DFT results

Q: What does MACE-MPA-0 (machine-learned potential) give for Cr2Ru (space group Fd-3m)?
A: The unit cell volume is 299.4 Å³, the number of atoms in the cell is 24 and the volume per atom is 12.48 Å³.

Task: estimate the r2SCAN meta-GGA result for NbVC (space group No. 156).
Answer: unit cell volume (Z = 1) 37.50 Å³

Q: What does GGA-PBEsol give for Cu$_{6}$Sn (space group No. 166)?
A: The unit cell volume (hexagonal axes) is 268.9 Å³ and the number of formula units Z is 3.

Task: estimate the DFT-LDA result for K$_{2}$NaLiTe$_{2}$ (space group No. 115).
Answer: unit cell volume 179.1 Å³ and number of atoms in the cell 6

Q: What does GGA-PBE give for Nb2O5 (space group I4/mmm)?
A: The unit cell volume is 265.4 Å³ and the number of atoms in the cell is 14.

Task: estimate the SevenNet-l3i5 (machine-learned potential) result for ordered Sb$_{2}$Se$_{1.5}$Te$_{1.5}$ (space group No. 71).
Answer: unit cell volume 589.2 Å³, number of atoms in the cell 20 and volume per atom 29.46 Å³

Task: estimate the r2SCAN meta-GGA result for niobium diantimonide (NbSb$_{2}$) (space group No. 71).
Answer: unit cell volume (12 atoms) 294.2 Å³

Q: What does Stillinger-Weber (force field) give for CdZnSe$_{2}$ (space group No. 115)?
A: The unit cell volume is 100.4 Å³ and the number of formula units Z is 1.

Q: What does PBE+U give for VRh$_{2}$O$_{6}$ (space group No. 136)?
A: The unit cell volume is 189.7 Å³, the number of formula units Z is 2 and the volume per atom is 10.54 Å³.

Q: What does MACE-MPA-0 (machine-learned potential) give for YTaN$_{2}$O (space group No. 26)?
A: The unit cell volume is 131.8 Å³ and the number of formula units Z is 2.

Task: estimate the BEEF-vdW result for MgCdSeTe (space group No. 160).
Answer: unit cell volume (hexagonal axes) 385.7 Å³ and number of formula units Z 3

Task: estimate the GGA-PBEsol result for Mg$_{3}$Zn$_{4}$STe$_{6}$ (space group No. 160).
Answer: unit cell volume (hexagonal axes, Z = 3) 1204 Å³